Calculated properties

compound  space group  theory  unit cell volume (12 atoms) [Å³]
β-tridymite SiO2  P63/mmc  MACE-MPA-0 (machine-learned potential)  207.5